DFT results

formula & space group & method & volume-specific absorption cross-section σ$_{abs}$/V of a small sphere in H₂O (400–700 nm) [μm²/μm³] & volume-specific absorption cross-section σ$_{abs}$/V of a small sphere in H₂O (700–1350 nm) [μm²/μm³] \\
\hline
epsilon-NbN & P63/mmc & r2SCAN meta-GGA & 15 & 2.2 \\